According to Boltzmann equation in r2SCAN+U, BaCo2Si2O7 (C2/c) has a κC/(κP + κC) at room temperature (r2SCAN+U phonon BTE) of 26.00 % and a mean relative phonon linewidth at room temperature (BTE, r2SCAN+U) of 3.00 %.